DFT results

formula; symmetry; system; method; DMFT-calculated dc resistivity in the PM phase at 600 K [micro-ohm cm]
LiNi₄O₅; C2/m; double counting: fixed, bands: r2scan, kelvin: 600; r²SCAN+DMFT at 600 K with a fixed double counting, paramagnetic, with an assumed rate for phonons; 330